DFT results

| Formula | Symmetry | Method | Result |
|---|---|---|---|
| WSiC2 | P63mc | PBE | unit cell volume 94.32 Å³; number of formula units Z 2 |
| YPbSnGe | Cmcm | r2SCAN | conventional cell volume (Z = 4) 410.2 Å³ |